r²SCAN gives Pb3ZrTi2O9 (Cm) a B/G of 2.18, a longitudinal wave velocity of 4.23 km s⁻¹, a transverse speed of sound of 2.26 km s⁻¹, an average sound velocity of 2.52 km s⁻¹, a Debye temperature θD of 316 K and a glass limit of κ_lat of 0.86 W/m·K.
r²SCAN+rVV10 gives KBN2H6 (P21) a B/G of 1.79, a longitudinal wave velocity of 4.55 km s⁻¹, a transverse speed of sound of 2.58 km s⁻¹, an average sound velocity of 2.87 km s⁻¹, a Debye temperature θD of 408 K and a glass limit of κ_lat of 1.2 W/m·K.
r²SCAN gives Co1 Fe1 Si2 Y1 (I-4m2) (remark: metallic, and in good metals electrons carry most of the heat) a B/G of 1.18, a longitudinal wave velocity of 6.66 km s⁻¹, a transverse speed of sound of 4.20 km s⁻¹, an average sound velocity of 4.63 km s⁻¹, a Debye temperature θD of 563 K and a glass limit of κ_lat of 1.4 W/m·K.
r²SCAN+rVV10 predicts that As1 Bi1 La4 Te2 (P2/m) (remark: metallic, and in good metals electrons carry most of the heat) has a B/G of 1.84, a longitudinal wave velocity of 3.91 km s⁻¹, a transverse speed of sound of 2.19 km s⁻¹, an average sound velocity of 2.44 km s⁻¹, a Debye temperature θD of 226 K and a glass limit of κ_lat of 0.45 W/m·K.
r²SCAN+rVV10 predicts that CaCl2·4H2O (P-1) has a B/G of 2.16, a longitudinal wave velocity of 5.10 km s⁻¹, a transverse speed of sound of 2.73 km s⁻¹, an average sound velocity of 3.04 km s⁻¹, a Debye temperature θD of 416 K and a glass limit of κ_lat of 1.2 W/m·K.
r²SCAN predicts that Hf2Ru3In (P4/mmm) (remark: metallic, and in good metals electrons carry most of the heat) has a B/G of 2.02, a longitudinal wave velocity of 5.08 km s⁻¹, a transverse speed of sound of 2.77 km s⁻¹, an average sound velocity of 3.09 km s⁻¹, a Debye temperature θD of 360 K and a glass limit of κ_lat of 0.90 W/m·K.
r²SCAN gives Sc14 Ti1 Zr1 (Amm2) (remark: metallic, and in good metals electrons carry most of the heat) a B/G of 1.56, a longitudinal wave velocity of 5.82 km s⁻¹, a transverse speed of sound of 3.42 km s⁻¹, an average sound velocity of 3.80 km s⁻¹, a Debye temperature θD of 390 K and a glass limit of κ_lat of 0.84 W/m·K.
r²SCAN predicts that Rh4 Zn1 Zr5 (P4/mmm) (remark: metallic, and in good metals electrons carry most of the heat) has a B/G of 4.05, a longitudinal wave velocity of 4.93 km s⁻¹, a transverse speed of sound of 2.12 km s⁻¹, an average sound velocity of 2.40 km s⁻¹, a Debye temperature θD of 274 K and a glass limit of κ_lat of 0.75 W/m·K.